Computed values

A 2D form of CrS2 (space group R3m) (3 layers) was studied in LAK (remark: doubtful), where its surface ionization energy equals 5.77 eV.
The (0001) surface plane of InZrS3 (space group P-31m) was studied in r2SCAN+rVV10, where its surface ionization energy equals 5.14 eV.
Within DFT (r2SCAN), the (010) surface plane of Ag2HgGeSe2S2 (space group Pc) is found to have a surface ionization energy of 5.86 eV.
The (010) surface of Cu2CdSiS4 (space group Pmn21) (ending in 2 S over 2 Cu, from the bulk band edges) was studied in hybrid DFT (HSE06), where its surface ionization energy equals 5.89 eV.
The (001) surface plane of Y7GaCr8Te8O48 (space group P-1) was studied in r2SCAN+U, where its surface ionization energy equals 6.17 eV.
Within r2SCAN+rVV10, the (011) surface plane of Ba3As14 (space group P21/c) (As termination above a half layer of As, Ba, As, As and 2 As, from the bulk band edges) is found to have a surface ionization energy of 4.88 eV.
Within hybrid DFT (HSE06), the (10-2) surface of CaTi2F10 (space group C2) (ending in F over F and CaTi2F6, from the bulk band edges) is found to have a surface ionization energy of 11.33 eV.
Within vdW-DF3-opt2, a sheet of SiP (two layers, parallel, P over P) is found to have an ionization potential of 5.90 eV.
Within DFT (r2SCAN), the (10-11) surface plane of rhombohedral perovskite LaGaO3 (a half layer of LaO termination above O, from the bulk band edges) is found to have a surface ionization energy of 5.66 eV.
Within DFT (r2SCAN), the (011) surface of Ge(TeO3)2 (space group P21/c) (ending in O over Te and O, from the bulk band edges) is found to have a surface ionization energy of 7.01 eV.
The (010) surface plane of NaSrBP2O8 (space group Cc) was studied in DFT (r2SCAN), where its surface ionization energy equals 6.61 eV.
The (110) surface of Ca5Ga2Sb6 (space group Pbam) (ending in Ga over Sb, from the bulk band edges) was studied in hybrid DFT (HSE06), where its surface ionization energy equals 4.63 eV.
The (11-20) surface plane of BaSrSeTe (space group R3m) (9.3 Å film) was studied in PBEsol+D3(BJ), where its surface ionization energy equals 4.13 eV.
A sheet of VNICl3 (space group P-1) (1 layer) was studied in r2SCAN+D3(BJ), where its surface ionization energy equals 6.88 eV.
Within r2SCAN+rVV10, the (110) surface of half-Heusler LiMgSb (space group F-43m) is found to have a surface ionization energy of 4.62 eV.
The (010) surface plane of Ti3Sn7O20 (space group Cmmm) was studied in DFT (r2SCAN), where its surface ionization energy equals 7.71 eV.
The (100) surface of SrAu2SiSe4 (space group I222) (13.1 Å film) was studied in SCAN+rVV10, where its surface ionization energy equals 5.66 eV.
The (010) surface plane of Sn2P2Se6 (space group P21/c) (Se termination above a half layer of Se and Sn, from the bulk band edges) was studied in r2SCAN+rVV10, where its surface ionization energy equals 5.59 eV.
The (110) surface plane of CsRbC2O4 (space group Pmc21) was studied in r2SCAN+rVV10, where its surface ionization energy equals 4.96 eV.
Within hybrid DFT (HSE06), the (110) surface of Ba3SrF8 (space group I4/mmm) (ending in BaSrF4 over Ba2F4, from the bulk band edges) is found to have a surface ionization energy of 8.37 eV.
Within DFT (r2SCAN), the (110) surface plane of orthorhombic Sb2O3 (space group Pccn) (Sb termination above O, from the bulk band edges) is found to have a surface ionization energy of 5.30 eV.
Within DFT (r2SCAN), the (100) surface plane of Ga3PAs2 (space group C2) (17.8 Å film) is found to have a surface ionization energy of 5.24 eV.
Within DFT (r2SCAN), the (010) surface of Rb2TlBr3 (space group Immm) (10.1 Å film) is found to have a surface ionization energy of 5.71 eV.
The (10-4) surface plane of CaFeF5 (space group P21/c) (a half layer of F termination above a half layer of CaFeF, a half layer of F and 2 F, from the bulk band edges) was studied in r2SCAN+U, where its surface ionization energy equals 8.11 eV.